| formula | space group | case | functional | remark | result | measured |
|---|---|---|---|---|---|---|
| trigonal Ge6SSe4Te | P3m1, trigonal | neutral selenium-on-germanium antisite (site 6 of 6), 48-atom supercell, referenced to the pure elements | DFT-PBEsol | doubtful | defect formation enthalpy ΔH_f 1.64 eV | - |
| tetragonal Ti2Ni2Ir2ZnAl | P-4m2, tetragonal | - | DFT-r2SCAN | - | modulus of rigidity 73.0 GPa; Young's modulus E 196 GPa; Poisson's ratio 0.34; theoretical density 10.7 g/cm^3; K 210 GPa; A^U 2.5 | - |
| Sr2CuO2Cl | R-3m | - | DFT-r2SCAN | - | modulus of rigidity 20.6 GPa; Young's modulus E 54.9 GPa; Poisson's ratio 0.34; theoretical density 3.99 g/cm^3; K 55.5 GPa; A^U 0.37 | - |
| monoclinic LaPd3Sb2 | C2/m, monoclinic | - | DFT-r2SCAN | - | shortest Pd–Sb distance 2.59 Å; shortest La–Pd distance 3.35 Å; shortest La–Sb distance 3.35 Å | - |
| trigonal GaSiTe3 | P-31m, trigonal | hole-type charge carriers | r2SCAN + SOC | The undoped crystal's own electrons and holes change the coefficient by 10 μV/K or more up to 10¹⁸ per cm³ at 300 K, up to 10¹⁹ at 600 K and up to 10²⁰ at 900 K, and the second set's often at heavier doping and lower temperature too. Those values, of which some even have their sign reversed, hang on the gap, and on giving electrons and holes the same relaxation time. r2SCAN usually makes a gap too narrow. HSE06 gives these bands a gap of 0.42 eV | thermopower at 900 K for a doping level of 1e+18 cm⁻³ -81 μV K⁻¹; thermopower at 900 K for a doping level of 1e+19 cm⁻³ -54 μV K⁻¹; thermopower at 900 K for a doping level of 1e+20 cm⁻³ 148 μV K⁻¹; thermopower at 900 K for a doping level of 1e+21 cm⁻³ 142 μV K⁻¹ | - |
| orthorhombic Hf3AlN | Cmcm, orthorhombic | - | DFT-r2SCAN | - | zz component of the Al electric-field-gradient tensor in its principal axis system 2.69 ×10²¹ V/m²; quadrupole asymmetry parameter for aluminum 0.62; Al quadrupolar coupling magnitude 9.53 MHz; frequency of the uppermost Al NQR line 2.69 MHz; zz component of the N electric-field-gradient tensor in its principal axis system -0.63 ×10²¹ V/m²; quadrupole asymmetry parameter for nitrogen 0.54 | - |
| bilayer with LaOI on top of phosphorene | - | - | HSE06 with r2SCAN's spin-orbit shift | - | theoretical E_g(phosphorene) 1.55 eV; theoretical E_g(LaOI) 4.50 eV | - |
| monoclinic NaHgCdF6 | Pc, monoclinic | - | DFT-r2SCAN | - | m_h* (3° from c) 8.5 m_0; m*_h,b 39 m_0; hole mass 3° off the bc-plane normal 48 m_0 | - |
| Bi0.5Y0.5ScO3/PbSnO3 interface, pseudomorphic on PbSnO3(001) | - | - | a dielectric-dependent hybrid + SOC | this method failed a lab check: barrier for electrons | CBO (PbSnO3 − Bi0.5Y0.5ScO3) -1.17 eV | - |
| trigonal ScIn3S6 | P-31c, trigonal | - | DFT-r2SCAN | - | theoretical smallest direct band-gap energy E_g,dir 2.80 eV | - |
| orthorhombic Ba3Ag4Ge4 | Immm, orthorhombic | - | DFT-r2SCAN | metallic, and in good metals electrons carry most of the heat | ratio of bulk to shear moduli (K/G) 2.05; longitudinal wave velocity 3.61 km s⁻¹; shear wave velocity 1.96 km s⁻¹; Debye sound velocity v_D 2.19 km s⁻¹; Debye temperature 220 K; amorphous limit of the lattice thermal conductivity 0.48 W m-1 K-1 | - |
| rhombohedral AgZnAl2 | R3m, rhombohedral | - | DFT-r2SCAN | - | ρ × λ (worst axis) 13.2 ×10⁻¹⁶ Ω m² | - |
| orthorhombic In3As2Sb | Immm, orthorhombic | (001) plane strained biaxially by +2% | DFT-r2SCAN | - | density of states within about 0.2 eV of the Fermi energy 0.552 states/eV per atom; strain energy 5.781 meV/atom; average in-plane stress (tensile positive) 1.780 GPa | - |
| orthorhombic Sc12Ni5Sb | Immm, orthorhombic | - | DFT-r2SCAN | - | theoretical band gap 0.00 eV | - |
| InGeS3 | P-31m | - | r2SCAN+rVV10 | - | energy above the hull (EAH) 6 meV/atom; E_coh per atom 3.76 eV per atom; theoretical density 4.19 g/cm^3 | - |
| monoclinic Sr2In5Sn4 | C2/m, monoclinic | - | DFT-r2SCAN | - | theoretical band gap 0.00 eV | - |
| BaCa2Ti2H14 | I4/mmm | electrons | HSE06 + SOC | - | thermopower at 600 K for a doping level of 1e+18 cm⁻³ -572 μV K⁻¹; thermopower at 600 K for a doping level of 1e+19 cm⁻³ -375 μV K⁻¹; thermopower at 600 K for a doping level of 1e+20 cm⁻³ -188 μV K⁻¹; thermopower at 600 K for a doping level of 1e+21 cm⁻³ -56 μV K⁻¹ | - |
| Zr2Nb4Mn7 | R-3m | double counting: fixed, bands: pbesol, kelvin: 600 | PBEsol+DMFT at 600 K with a fixed double counting, paramagnetic | - | energy gap from paramagnetic DMFT 0.0 eV; DMFT mass enhancement 1/Z 2.82; DMFT electronic specific heat coefficient per formula unit 167.2 mJ/(mol K²); maximum persistent local magnetic moment along one axis in the paramagnetic state (DMFT) 1.64 μ_B; maximum DMFT instantaneous local moment √⟨m_z²⟩ 2.63 μ_B | - |
| rhombohedral Bi2GeTe4 | R-3m, rhombohedral | - | r2SCAN+rVV10 | - | theoretical density 7.31 g/cm^3; energy above the convex hull of competing phases 22 meV/atom; E_coh per atom 2.93 eV per atom | density 7.54 g/cm³ (hexagonal, experimental density) |
| orthorhombic Al5As4Sb | Imm2, orthorhombic | - | PET-OMAD-S (machine-learned potential) | - | lowest zone-centre optic mode frequency (negative when imaginary) 61.37 1/cm | - |
| cubic VWMoMn | F-43m, cubic | titanium substituting for vanadium, 1 out of 8 | mBEEF | doubtful: the moment doesn't fit the electron count, so bands are partly filled on this k-mesh | total magnetic moment per cell 4.317 μ_B; highest spin moment of any atom 2.591 μ_B | - |
| SrCa2MgF8 | P2/m | - | DFT-r2SCAN | - | enthalpy of formation -4.06 eV per atom | - |
| trigonal NaRbTa2S4 | P-3m1, trigonal | - | PET-MAD-S 1.6 (machine-learned potential) | - | polycrystalline shear modulus in the Voigt-Reuss-Hill approximation 47.50 GPa; Young's modulus (Voigt–Reuss–Hill average) 117.9 GPa; stiffness matrix element C11 149.4 GPa; stiffness matrix element C12 56.31 GPa; stiffness matrix element C13 31.45 GPa; stiffness matrix element C33 149.0 GPa | - |
| Cd2Ta2O7 | Fd-3m | - | DFT-r2SCAN | - | K 175 GPa | - |